First-principles data

Within r²SCAN+D3(BJ), ZnGa2Se4 in R3m is found to have a unit cell volume (hexagonal axes, 21 atoms) of 483.8 Å³.